First-principles data

formula; space group; case; method; remark; result
AgBaP; P6_3/mmc, hexagonal; CB electrons; HSE06 + SOC; -; "Seebeck coefficient at 300 K (doping 1e+18 per cm³) -503 μV/K; Seebeck coefficient at 300 K (doping 1e+19 per cm³) -308 μV/K; Seebeck coefficient at 300 K (doping 1e+20 per cm³) -136 μV/K; Seebeck coefficient at 300 K (doping 1e+21 per cm³) -59 μV/K"
Sr2Sb2O2Te3; C2/m, monoclinic; mobile holes (h⁺); HSE06 + SOC; -; "Seebeck coefficient at 300 K (doping 1e+18 per cm³) 349 μV/K; Seebeck coefficient at 300 K (doping 1e+20 per cm³) 78 μV/K"
Ag2BaS2; P-3m1, trigonal; mobile holes (h⁺); r²SCAN + SOC; -; "Seebeck coefficient at 300 K (doping 1e+18 per cm³) 560 μV/K; Seebeck coefficient at 300 K (doping 1e+19 per cm³) 364 μV/K; Seebeck coefficient at 300 K (doping 1e+20 per cm³) 185 μV/K; Seebeck coefficient at 300 K (doping 1e+21 per cm³) 94 μV/K"
Al2MoO6; P42/mnm; holes; r²SCAN + SOC; The undoped crystal's own electrons and holes change the coefficient by 10 μV/K or more up to 10¹⁸ per cm³ at 900 K, and the second set's often at heavier doping and lower temperature too. Those values hang on the gap, and on giving electrons and holes the same relaxation time. r2SCAN usually makes a gap too narrow. HSE06 gives these bands a gap of 2.21 eV; "Seebeck coefficient at 300 K (doping 1e+18 per cm³) 565 μV/K; Seebeck coefficient at 300 K (doping 1e+19 per cm³) 368 μV/K; Seebeck coefficient at 300 K (doping 1e+20 per cm³) 180 μV/K; Seebeck coefficient at 300 K (doping 1e+21 per cm³) 49 μV/K"
TiLa2O5; Pnma, orthorhombic; mobile holes (h⁺); HSE06 + SOC; -; "Seebeck coefficient at 300 K (doping 1e+18 per cm³) 712 μV/K; Seebeck coefficient at 300 K (doping 1e+19 per cm³) 513 μV/K; Seebeck coefficient at 300 K (doping 1e+20 per cm³) 315 μV/K; Seebeck coefficient at 300 K (doping 1e+21 per cm³) 118 μV/K"
SrTeSe2; Pm, monoclinic; CB electrons; HSE06 + SOC; -; "Seebeck coefficient at 300 K (doping 1e+18 per cm³) -331 μV/K; Seebeck coefficient at 300 K (doping 1e+19 per cm³) -158 μV/K; Seebeck coefficient at 300 K (doping 1e+20 per cm³) -75 μV/K; Seebeck coefficient at 300 K (doping 1e+21 per cm³) -32 μV/K"
Cd4KAs3; R-3m, rhombohedral; mobile holes (h⁺); r²SCAN + SOC; The undoped crystal's own electrons and holes change the coefficient by 10 μV/K or more up to 10¹⁹ per cm³ at 300 K, up to 10²⁰ at 600 K and up to 10²⁰ at 900 K, and the second set's often at heavier doping and lower temperature too. Those values, of which some even have their sign reversed, hang on the gap, and on giving electrons and holes the same relaxation time. r2SCAN usually makes a gap too narrow; "Seebeck coefficient at 300 K (doping 1e+18 per cm³) -91 μV/K; Seebeck coefficient at 300 K (doping 1e+19 per cm³) 47 μV/K; Seebeck coefficient at 300 K (doping 1e+20 per cm³) 90 μV/K; Seebeck coefficient at 300 K (doping 1e+21 per cm³) 29 μV/K"
ordered Hg0.5Zn0.5S; I-42d, tetragonal; mobile holes (h⁺); HSE06 + SOC; -; "Seebeck coefficient at 300 K (doping 1e+18 per cm³) 536 μV/K; Seebeck coefficient at 300 K (doping 1e+19 per cm³) 344 μV/K; Seebeck coefficient at 300 K (doping 1e+20 per cm³) 178 μV/K; Seebeck coefficient at 300 K (doping 1e+21 per cm³) 60 μV/K"
Ag2B2Se3S; C2; electrons; r²SCAN + SOC; -; "Seebeck coefficient at 300 K (doping 1e+18 per cm³) -346 μV/K; Seebeck coefficient at 300 K (doping 1e+19 per cm³) -164 μV/K; Seebeck coefficient at 300 K (doping 1e+20 per cm³) -50 μV/K"
Ba2GeTe2S2; P2_1/m, monoclinic; CB electrons; r²SCAN + SOC; The undoped crystal's own electrons and holes change the coefficient by 10 μV/K or more up to 10¹⁸ per cm³ at 900 K, and the second set's often at heavier doping and lower temperature too. Those values hang on the gap, and on giving electrons and holes the same relaxation time. r2SCAN usually makes a gap too narrow. HSE06 gives these bands a gap of 1.49 eV; "Seebeck coefficient at 300 K (doping 1e+18 per cm³) -461 μV/K; Seebeck coefficient at 300 K (doping 1e+19 per cm³) -268 μV/K; Seebeck coefficient at 300 K (doping 1e+20 per cm³) -112 μV/K; Seebeck coefficient at 300 K (doping 1e+21 per cm³) -27 μV/K"
Tl3VS4; I-43m; electrons; HSE06 + SOC; -; "Seebeck coefficient at 300 K (doping 1e+18 per cm³) -510 μV/K; Seebeck coefficient at 300 K (doping 1e+19 per cm³) -321 μV/K; Seebeck coefficient at 300 K (doping 1e+20 per cm³) -194 μV/K; Seebeck coefficient at 300 K (doping 1e+21 per cm³) -123 μV/K"
GaBiTeO6; P312, trigonal; CB electrons; HSE06 + SOC; -; "Seebeck coefficient at 300 K (doping 1e+18 per cm³) -441 μV/K; Seebeck coefficient at 300 K (doping 1e+19 per cm³) -250 μV/K; Seebeck coefficient at 300 K (doping 1e+20 per cm³) -106 μV/K; Seebeck coefficient at 300 K (doping 1e+21 per cm³) -35 μV/K"